Calculated properties

When monoclinic MnCaSi2O6 (C2/c, No. 15) (at 300 K) is calculated with r2SCAN+U, the frequency ω at which the normalized cumulative κL reaches 50% is 88 cm^-1 and the frequency ω at which the normalized cumulative κL reaches 90% is 316 cm^-1.
When tetragonal Co2FeLu3C3 (P4_2/mmc, No. 131) is calculated with r2SCAN, the volume per atom is 14.4 Å^3/atom.
When monoclinic ZnPt6Fe5 (C2/m, No. 12) is calculated with r2SCAN, the volume per atom is 14.0 Å^3/atom.
When rhombohedral Dy3CeK3Se8 (R-3m, No. 166) is calculated with r2SCAN+rVV10 shifted to the HSE06 gap (remark: 4f levels left out), the calculated optical absorption onset relative to Eg is 0.42 eV, the photon energy at which the direct absorption coefficient reaches 10 μm⁻¹ is 2.58 eV, the α_direct at λ = 589 nm is 0.089 per μm and the ideal solar conversion efficiency of a 0.5 micron thick PV cell without phonon-assisted absorption is 13.6 %.